First-principles data

NdMn2Si2 (I4/mmm) by r²SCAN => formation enthalpy -0.62 eV per atom
Ca2PdAu (Fm-3m, no. 225), biaxially strained by +0.5% in the (110) plane by SOGGA => atomic volume 21.8 Å³ per atom
In3Al2SbTe6 (C2/m, no. 12) by r²SCAN => atomic volume 29.9 Å³ per atom
Ti5NbNi4 (P4/mmm, no. 123) by r²SCAN => spectral width of the hyperbolic regime 0.00 eV, absorptive part ε_2 of the interband dielectric function averaged from 800 to 2500 nm 51
In2Al (C2/c, no. 15) by r²SCAN => In-site V_zz -3.45 ×10²¹ V/m², In-site field-gradient asymmetry parameter 0.21, modulus of the indium nuclear quadrupole coupling e²Qq/h 64.4 MHz, highest pure quadrupole resonance frequency of indium 10.7 MHz, Al-site V_zz -0.77 ×10²¹ V/m², Al-site field-gradient asymmetry parameter 0.08
Hg7P6Br4 (P2_1/c, no. 14) by r²SCAN => atomic volume 25.9 Å³ per atom
CoPdNi2 (P3m1, no. 156) by HISS (remark: doubtful: the cells may be in different spin or electronic states, so their differences needn't come from the stated change) => highest spin moment of any atom 1.897 μ_B
A15 Cr3Ir by r²SCAN => formation enthalpy -0.04 eV per atom